Q: What does GAM give for orthorhombic InN2Sc (Cmmm) ((1+1) SL)?
A: The median energy of optical transitions is 5.307 eV.

Task: estimate the r²SCAN result for trigonal Rb6Se5Te (P31m).
Answer: median energy of optical transitions 6.236 eV

Q: What does PBEsol give for monoclinic As2Ca3MgN2Zn2 (Pm)?
A: The median energy of optical transitions is 3.534 eV.

Task: estimate the r2SCAN+rVV10 result for trigonal NaO8ScW2 (P-3m1) (with the lattice vectors of NaAlW2O8).
Answer: median energy of optical transitions 8.332 eV

Task: estimate the HSE06 result for orthorhombic Ga2MgN4Sn (Amm2).
Answer: median energy of optical transitions 8.179 eV and relative energy E_rel (reference: I-42m ordering) 65.86 meV/atom

Q: What does r²SCAN give for fergusonite LuNbO4 (C2/c)?
A: The median energy of optical transitions is 8.772 eV.

Q: What does HSE06+BSE give for orthorhombic Cd3GeS3Te (Amm2) (with the lattice vectors of Cd3SnS3Te)?
A: The median energy of optical transitions is 3.343 eV.